Computed values

With MACE-MPA-0 (machine-learned potential), we obtain for Ni4Co3PdGe4 [P3m1, #156] a bulk modulus B0 of 115 GPa. Calculations on La3Si2 [P4/mbm, #127] with SCAN yield a formation enthalpy of -0.68 eV/atom.